Task: estimate the r2SCAN meta-GGA result for the Vac_{O}–C_{Si} center in alpha-quartz silicon(IV) oxide (remark: C_Si–v_O(+2) may not be converged).
Answer: Eb for (C_{Si}-Vac_{O})^+2 from C_{Si}^0 + Vac_{O}^+2 (positive means attraction) 3.32 eV

Task: estimate the r2SCAN meta-GGA result for Ca on Hf's site next to Si on Hf's site in monoclinic HfO2 (space group P21/c) (remark: some electrons of Ca_Hf–Si_Hf(-3) may be the host's own).
Answer: Eb for (Ca_{Hf}-Si_{Hf})^-3 from Ca_{Hf}^-2 + Si_{Hf}^-1 (positive means attraction) 0.20 eV

Q: What does r2SCAN meta-GGA give for interstitial H next to interstitial O in monoclinic ZrO2 (space group P21/c)?
A: The Eb for (H_{i}-O_{i})^+1 from H_{i}^+1 + O_{i}^0 (positive means attraction) is 0.18 eV, the Eb for (H_{i}-O_{i})^-1 from H_{i}^+1 + O_{i}^-2 (positive means attraction) is 0.94 eV and the Eb for (H_{i}-O_{i})^-3 from H_{i}^-1 + O_{i}^-2 (positive means attraction) is -0.20 eV.

Task: estimate the HSE06 hybrid DFT result for the Hf_{Si}–B_{Si} center in β-trisilicon tetranitride (space group #176).
Answer: Eb for Fermi level at the valence band maximum (positive means attraction) 0.48 eV, Eb for Fermi level in the middle of the gap (positive means attraction) 0.38 eV and Eb for neutral pair from neutral constituents (positive means attraction) 0.48 eV

Task: estimate the r2SCAN meta-GGA result for Al on Zn's site next to Si on Ga's site in InGaZnO4 (space group P2/m) (an ordered alloy).
Answer: Eb for (Al_{Zn}-Si_{Ga})^+2 from Al_{Zn}^+1 + Si_{Ga}^+1 (positive means attraction) -0.24 eV

Task: estimate the HSE06 hybrid DFT result for W on Hf's site next to Y on Zr's site in HfZrO4 (space group Pc) (an ordered alloy).
Answer: Eb for Fermi level in the middle of the gap (positive means attraction) 0.50 eV and Eb for neutral pair from neutral constituents (positive means attraction) 3.22 eV